First-principles data

[DFT (r2SCAN)] Hf6Ni2CO [C2/m, #12]: cell volume = 314.3 Å³, number of formula units Z = 2, volume per atom = 15.71 Å³
[optB88-vdW] Tl3In2Cl2Br3 [Cm, #8]: cell volume (20 atoms) = 716.1 Å³
[DFT (r2SCAN)] Rh3Cu [P4/mmm, #123]: cell volume = 52.95 Å³, number of atoms in the cell = 4
[SevenNet-l3i5 (machine-learned potential)] PdAu6In2 [C2/m, #12]: cell volume (18 atoms) = 334.6 Å³, volume per atom = 18.59 Å³
[DFT (r2SCAN)] BaLi2Ga [R-3m]: cell volume (hexagonal axes) = 324.3 Å³, number of formula units Z = 3
[SevenNet-0 (machine-learned potential)] VOTe [Cmmm, #65]: cell volume = 219.2 Å³, number of atoms in the cell = 12, volume per atom = 18.27 Å³
[AFQMC] RbKF2 [Fm-3m, #225]: cell volume = 282.7 Å³, number of atoms in the cell = 16
[DFT (PBE)] AlGaF6 [R-3, #148]: cell volume (hexagonal axes) = 288.0 Å³, number of formula units Z = 3